At the r2SCAN+rVV10 level, Sc6SnSb5 (space group C2/m) shows a number of electrons in occupied 5s states per Sb atom of 1.6, an occupied Sb 5s band centre relative to E_F of -9.07 eV, a number of electrons in occupied 5p states per Sb atom of 4.0 and an occupied Sb 5p band centre relative to E_F of -2.22 eV.
According to HSE06+BSE, ScHI2 (space group R3m) has a binding energy of the first direct exciton of 0.421 eV, an energy of the lowest optically active exciton of 2.873 eV and a BSE refractive index at 589 nm of 2.924.
According to r2SCAN meta-GGA, SrMgZn3 (space group I-4m2) has a density of electronic states g(E) within roughly 0.2 eV on either side of the Fermi level of 0.531 states/eV per atom, an unscreened plasma energy averaged over polarisation directions of 6.348 eV, an ω_p (basal plane) of 6.508 eV, an intraband plasma energy for polarisation parallel to the c axis of 6.015 eV, a ⟨ρλ⟩ (orientational average) of 10.20 10⁻¹⁶ Ω m² and a ρλ figure of merit for basal-plane transport of 9.338 10⁻¹⁶ Ω m².
At the r2SCAN+rVV10 shifted to the HSE06 gap level, K3IrCl7 (space group Cm) shows a computed optical absorption onset relative to E_g of 0.09 eV, a photon energy at which the direct absorption coefficient reaches 10 μm⁻¹ of 1.41 eV, a coefficient of direct absorption for 589 nm light of 0.40 per μm and an ideal solar cell efficiency for a 0.5 μm thick absorber with direct absorption only of 28.4 %.